Calculated properties

## LaCu2AsP (Cmcm)
DFT-PBEsol results
unit cell volume: 345.8 Å³
number of atoms in the cell: 20
volume per atom: 17.29 Å³

## InAlN2 (P3m1)
PET-OMAD-S (machine-learned potential) results
unit cell volume: 51.68 Å³
number of formula units Z: 1

## Pt5Al (P4/mmm)
DFT-PBEsol results
unit cell volume: 88.31 Å³
number of atoms in the cell: 6

## NbAu2 (P6/mmm)
revTPSS results
unit cell volume: 50.74 Å³
number of atoms in the cell: 3

## Co6ZrNiGe5 (P-6m2)
PET-OMat-S (machine-learned potential) results
unit cell volume (Z = 1): 169.6 Å³

## Sr2ZnAl (R3m)
DFT-PBEsol results
unit cell volume (hexagonal axes): 413.1 Å³
number of formula units Z: 3
volume per atom: 34.43 Å³

## RbNi2P2 (I4/mmm)
r2SCAN+rVV10 results
unit cell volume: 192.1 Å³
number of atoms in the cell: 10

## Mg4La (I4/m)
DFT-r2SCAN results
unit cell volume (10 atoms): 263.0 Å³
volume per atom: 26.30 Å³